crystal, space group, functional, result
Zr6NbBi2, P-62m, DFT (r2SCAN), volume of the unit cell 209.0 Å³; number of atoms in the cell 9
CoSCl, Pmmn, r²SCAN+rVV10, volume of the unit cell (6 atoms) 105.8 Å³
SrMgCuZn, R3m, WC, "volume of the unit cell (hexagonal axes, 12 atoms) 281.0 Å³"
Mg2B, P-3m1, PET-OMat-S (machine-learned potential), volume of the unit cell 95.32 Å³; number of atoms in the cell 6
TaNbAl6, P4/mmm, PET-OMAD-S (machine-learned potential), volume of the unit cell 124.9 Å³; number of formula units Z 1
W2AlInS8, Cm, DFT (PBEsol), volume of the unit cell 453.3 Å³; number of atoms in the cell 24
Au3Se2, P4mm, PET-OMat-S (machine-learned potential), volume of the unit cell 110.7 Å³; number of atoms in the cell 5
D019 Fe3Sn, P63/mmc, AM05, volume of the unit cell (Z = 2) 105.2 Å³
KOs2O6, C2/m, DFT (PBE), volume of the unit cell (18 atoms) 273.2 Å³; volume per atom 15.18 Å³
AuS, C2/m, rev-vdW-DF2, volume of the unit cell (8 atoms) 174.6 Å³
Ti2Al, P63/mmc, rMS-RPBEl, volume of the unit cell 100.2 Å³; number of atoms in the cell 6
Sc4ZrTi6Mn5P8, Cmm2, SevenNet-l3i5 (machine-learned potential), volume of the unit cell (Z = 2) 711.2 Å³